Computed values

GW (G0W0 from PBE) predicts that GaAl6Sb4As3 (R3m) has a calculated energy band gap of 1.02 eV.
rMGGAC gives Mg₅Pd₄Pt (No. 123) a calculated energy band gap of 0.00 eV.
HSE06 predicts that Hf₃AuCu₂Zn₃ (No. 189) has a calculated energy band gap of 0.00 eV.
GGA-PBEsol predicts that Hg₂Ge₂SeS (No. 25) has a calculated energy band gap of 0.00 eV.